{"compound": "OV⁰ in 3C-SiC at (+0.3, +0.3, 0)% strain", "method": "ΔSCF r2SCAN", "zero-phonon energy E_ZPL [eV]": 1.138}